Calculated properties

trigonal KGaPH in P3m1, trigonal | r2SCAN+rVV10, harmonic, at constant volume | harmonic heat capacity C_V at 298 K (r2SCAN) 74.8 J/(mol K)
triclinic Pt5Cu3 in P1, triclinic | DFT-r2SCAN | ΔE_hull 38 meV atom⁻¹ | cohesive energy per atom 5.14 eV atom⁻¹ | electronic density of states at the Fermi level N(E_F) 0.88 per eV per atom | bare Sommerfeld coefficient 16.64 mJ/(mol K²) | ρ 17.25 g cm⁻³ | formation energy E_f calculated with spin–orbit coupling (SOC) -0.117 eV atom⁻¹
trigonal ZrRuI6 in P31m, trigonal | r2SCAN+rVV10 | isochoric heat capacity C_V at T = 50 K 104.0 J/(mol K) | isochoric heat capacity C_V at T = 100 K 159.2 J/(mol K) | isochoric heat capacity C_V at T = 200 K 187.2 J/(mol K) | isochoric heat capacity C_V at T = 298 K 193.6 J/(mol K) | isochoric heat capacity C_V at T = 600 K 198.4 J/(mol K) | isochoric heat capacity C_V at T = 1000 K 199.2 J/(mol K)
Pd2Al3 with Ni substituted for 2 of the 8 Pd atoms | DFT-r2SCAN | volumetric change from elements to compound 1.64 % | ΔH_f -0.7568 eV/atom | energy above competing phases 0.0109 eV/atom
La5Ru2 in C2/c | DFT-r2SCAN | ΔE_hull 6 meV atom⁻¹ | cohesive energy per atom 4.89 eV atom⁻¹ | electronic density of states at the Fermi level N(E_F) 0.95 per eV per atom | bare Sommerfeld coefficient 15.61 mJ/(mol K²) | ρ 7.06 g cm⁻³
CrAl4 in Im-3m | PBEsol+DMFT | Sommerfeld coefficient γ 0.310 mJ/(mol K²)
LaPt in Cmcm | DFT-r2SCAN | ΔE_hull 0.0 meV atom⁻¹ | cohesive energy per atom 6.08 eV atom⁻¹ | electronic density of states at the Fermi level N(E_F) 0.74 per eV per atom | bare Sommerfeld coefficient 3.50 mJ/(mol K²) | ρ 10.96 g cm⁻³ | formation energy E_f calculated with spin–orbit coupling (SOC) -1.235 eV atom⁻¹ [lab value: Sommerfeld coefficient = 6 mJ/(mol K²), formation enthalpy = -199 kJ/mol (298 K, high temperature calorimetry)]
Co6ZnAs4 in P-6m2 | DFT-r2SCAN | ΔE_hull 116 meV atom⁻¹ | cohesive energy per atom 3.80 eV atom⁻¹ | electronic density of states at the Fermi level N(E_F) 0.41 per eV per atom | bare Sommerfeld coefficient 10.7 mJ/(mol K²) | ρ 8.60 g cm⁻³